DFT results

* Pt2LaSi2 in P4/nmm: r²SCAN imaginary part of the interband dielectric function at 3 eV 12, imaginary part of the interband dielectric function at 5 eV 9.1
* Cr2NdSi2 in I4/mmm: r²SCAN imaginary part of the interband dielectric function at 0.5 eV 11, imaginary part of the interband dielectric function at 0.75 eV 27, imaginary part of the interband dielectric function at 1 eV 21, imaginary part of the interband dielectric function at 1.25 eV 18, imaginary part of the interband dielectric function at 1.5 eV 13, imaginary part of the interband dielectric function at 2 eV 24
* PbPt5Si in P4/mmm: r²SCAN imaginary part of the interband dielectric function at 0.5 eV 14, imaginary part of the interband dielectric function at 0.75 eV 18, imaginary part of the interband dielectric function at 1 eV 23, imaginary part of the interband dielectric function at 1.25 eV 61, imaginary part of the interband dielectric function at 1.5 eV 42, imaginary part of the interband dielectric function at 2 eV 36
* GaPd3Y4 in Pmm2: r²SCAN imaginary part of the interband dielectric function at 3 eV 7.8, imaginary part of the interband dielectric function at 5 eV 6.8
* SnCo2Y2C in Immm: r²SCAN imaginary part of the interband dielectric function at 0.5 eV 36, imaginary part of the interband dielectric function at 0.75 eV 26, imaginary part of the interband dielectric function at 1 eV 22, imaginary part of the interband dielectric function at 1.25 eV 16, imaginary part of the interband dielectric function at 1.5 eV 15, imaginary part of the interband dielectric function at 2 eV 17
* PtIr3 in R-3m: r²SCAN imaginary part of the interband dielectric function at 0.5 eV 251, imaginary part of the interband dielectric function at 0.75 eV 136, imaginary part of the interband dielectric function at 1 eV 60, imaginary part of the interband dielectric function at 1.25 eV 45, imaginary part of the interband dielectric function at 1.5 eV 34, imaginary part of the interband dielectric function at 2 eV 30
* SrCaCuGeSi2 in Fmmm: r²SCAN imaginary part of the interband dielectric function at 0.5 eV 11, imaginary part of the interband dielectric function at 0.75 eV 13, imaginary part of the interband dielectric function at 1 eV 17, imaginary part of the interband dielectric function at 1.25 eV 9.0, imaginary part of the interband dielectric function at 1.5 eV 8.5, imaginary part of the interband dielectric function at 2 eV 14
* Mn2C in Pnnm: r²SCAN imaginary part of the interband dielectric function at 3 eV 14, imaginary part of the interband dielectric function at 5 eV 7.3
* AgAl3 in Pmmn: r²SCAN imaginary part of the interband dielectric function at 0.5 eV 90, imaginary part of the interband dielectric function at 0.75 eV 74, imaginary part of the interband dielectric function at 1 eV 85, imaginary part of the interband dielectric function at 1.25 eV 77, imaginary part of the interband dielectric function at 1.5 eV 49, imaginary part of the interband dielectric function at 2 eV 33
* Pd2La2Si in Immm: r²SCAN imaginary part of the interband dielectric function at 3 eV 11, imaginary part of the interband dielectric function at 5 eV 10
* tungsten dioxydiiodide in P4/mmm: r²SCAN+rVV10 imaginary part of the interband dielectric function at 0.5 eV 0.26, imaginary part of the interband dielectric function at 0.75 eV 0.25, imaginary part of the interband dielectric function at 1 eV 10, imaginary part of the interband dielectric function at 1.25 eV 10, imaginary part of the interband dielectric function at 1.5 eV 4.9, imaginary part of the interband dielectric function at 2 eV 20
* Sr2Au4GeSi3 in P-4m2: r²SCAN imaginary part of the interband dielectric function at 0.5 eV 76, imaginary part of the interband dielectric function at 0.75 eV 33, imaginary part of the interband dielectric function at 1 eV 25, imaginary part of the interband dielectric function at 1.25 eV 17, imaginary part of the interband dielectric function at 1.5 eV 17, imaginary part of the interband dielectric function at 2 eV 11
* Sn4ZnPt15 in P4/mmm: r²SCAN imaginary part of the interband dielectric function at 3 eV 18, imaginary part of the interband dielectric function at 5 eV 7.5
* AuPdYbSi2 in I-4m2: r²SCAN imaginary part of the interband dielectric function at 3 eV 8.7, imaginary part of the interband dielectric function at 5 eV 7.9
* RuMgLa2Ca in P4/mmm: r²SCAN imaginary part of the interband dielectric function at 0.5 eV 70, imaginary part of the interband dielectric function at 0.75 eV 51, imaginary part of the interband dielectric function at 1 eV 36, imaginary part of the interband dielectric function at 1.25 eV 27, imaginary part of the interband dielectric function at 1.5 eV 19, imaginary part of the interband dielectric function at 2 eV 12
* Ga4Sc2Y in I4/mmm: r²SCAN imaginary part of the interband dielectric function at 3 eV 11, imaginary part of the interband dielectric function at 5 eV 11